Simulation summary

- TaSe₂/monolayer WSi₂N₄: r2SCAN+rVV10 work of adhesion W_adh for rigid separation 0.308 J/m2, vertical separation d_z at the interface 3.366 Å, WF of the contact 5.611 eV, vacuum-level shift ΔE_vac upon sheet adsorption -0.437 eV
- Y(0001)/monolayer GaS: r2SCAN+rVV10 (remark: the sheet didn't stay whole) work of adhesion W_adh for rigid separation 5.330 J/m2, vertical separation d_z at the interface 1.80 Å, WF of the contact 3.435 eV, vacuum-level shift ΔE_vac upon sheet adsorption 2.157 eV